tetragonal europium titanate, 151Eu Mössbauer spectrum by r2SCAN meta-GGA → isomer shift against EuF3 (Eu) -10.6 mm/s, quadrupole coupling (Eu) -13.04 mm/s, field gradient Vzz (Eu) -10.4 ×10²¹ V/m², field gradient's asymmetry (Eu) 0.00
Eu1 K1 O6 Ra1 W1 [F-43m], 151Eu Mössbauer spectrum by r2SCAN meta-GGA → isomer shift against EuF3 (Eu) 2.3 mm/s